{"formula": "iridarsenite (iridium diarsenide) (IrAs2)", "sg": "P21/c, no. 14", "xc": "PBEsol", "lowest q = 0 optical phonon frequency ν_opt (minus sign if imaginary) [cm-1]": 100.9, "average linear CTE at 300 K [10⁻⁶/K]": 5.832, "mean Gruneisen parameter ⟨γ⟩ (300 K)": 1.360, "Cp at 300 K [J/(mol K)]": 69.36, "entropy at 298.15 K [J/(mol K)]": 85.17}